Calculated properties

r2SCAN+U predicts that Ni<sub>3</sub>PdO<sub>6</sub> (R3, No. 146) (temperature: 300 K) has a lattice thermal conductivity of 20 W/(m K), an isotopically pure lattice thermal conductivity of 21 W/(m K), a lattice thermal conductivity in 100 nm grains of 11 W/(m K), a lattice thermal diffusivity of 6.4 mm²/s, an isochoric heat capacity of 3.15 MJ/(m³ K) and a heat capacity weighted anharmonic linewidth percent of frequency of 0.86.
r²SCAN gives CaAl2As2 (R-3m) (at 300 K) a lattice thermal conductivity of 14 W/(m K), an isotopically pure lattice thermal conductivity of 14 W/(m K), a lattice thermal conductivity in 100 nm grains of 8.9 W/(m K), a lattice thermal diffusivity of 8.6 mm²/s, an isochoric heat capacity of 1.62 MJ/(m³ K) and a heat capacity weighted anharmonic linewidth percent of frequency of 0.76.